When cubic europium osmium antimonide EuOs₄Sb₁₂ [No. 204] is calculated with r²SCAN, the unit-cell parameter a is 9.372 Å. In experiments on it, a = 9.319 Å (filled skutterudite).